Calculated properties

S7Sn2Sr3(110) (No. 55) by r2SCAN+rVV10 (remark: may be polar) => surface energy γ 0.7 J m-2
AgCuGe2Sr (No. 119) by r2SCAN meta-GGA => average volume of strontium atoms by Bader partitioning 18.5 Å^3, average volume of copper atoms by Bader partitioning 16.5 Å^3, average volume of silver atoms by Bader partitioning 20.7 Å^3, average volume of germanium atoms by Bader partitioning 22.2 Å^3
Cs2Li2PaSe4 (No. 12) by HSE06 hybrid DFT => computed band-gap energy 2.2 eV
Al7S10(10-10) (No. 155), top layer S (out of Al3S), then half a layer of S, Al (out of AlS), AlS2, S, S (out of AlS), half a layer of S, 3 Al (out of Al3S) and S, from the bulk band edges by HSE06 hybrid DFT => surface ionisation energy 7.1 eV
In0.36Sn0.34Si0.3Ox glass by r2SCAN+rVV10 (remark: a learned potential made the glass; this method failed its lab check; its conductivities tend to be low) => 100 K thermal conductivity by the Allen-Feldman (AF) method 0.374 W/m·K, 150 K thermal conductivity by the Allen-Feldman (AF) method 0.485 W/m·K, 200 K thermal conductivity by the Allen-Feldman (AF) method 0.559 W/m·K, 250 K thermal conductivity by the Allen-Feldman (AF) method 0.611 W/m·K, 400 K thermal conductivity by the Allen-Feldman (AF) method 0.693 W/m·K, 500 K thermal conductivity by the Allen-Feldman (AF) method 0.720 W/m·K
Co3MoNi8 (No. 166) by r2SCAN meta-GGA => magnetic moment per atom 0.8 μB/atom
Mg5Se7Zn2 (No. 156) by r2SCAN meta-GGA => computed Kane energy at the minimum direct band gap 0.23 eV
CuP5S3Y8 (No. 194) by r2SCAN meta-GGA => shear modulus μ 64 GPa, Young's modulus 158 GPa